tetragonal Ti2NbN3 (I4/mmm, No. 139) by DFT-PBEsol -> cell volume V 116.9 Å³, number of formula units Z 2, volume per atom 9.739 Å³
hexagonal manganous sulfide (P63/mmc, No. 194) by PET-OMat-S (machine-learned potential) -> volume of the conventional unit cell (Z = 2) 60.39 Å³
monoclinic Mg2SbAs3 (C2, No. 5) by DFT-HSE06 -> volume of the conventional unit cell (12 atoms) 308.3 Å³
rhombohedral TaWMo4Al2 (R-3m, No. 166) by PET-MAD-S 1.6 (machine-learned potential) -> conventional cell volume (hexagonal axes) 377.1 Å³, number of formula units Z 3
Li2BaMn2As3 (Cmc21) by DFT-r2SCAN -> cell volume 704.0 Å³, number of atoms in the cell 32, volume per atom 22.00 Å³
tetragonal Na2Zn (I4/mcm, No. 140) by DFT-PBE -> cell volume (12 atoms) 328.9 Å³
Ni2CuIn (Pmmm) by DFT-r2SCAN -> volume of the conventional unit cell (Z = 1) 51.82 Å³
Rb2IrBr5Cl (I4mm) by r2SCAN+rVV10 -> cell volume V (Z = 2) 532.4 Å³, volume per atom 29.58 Å³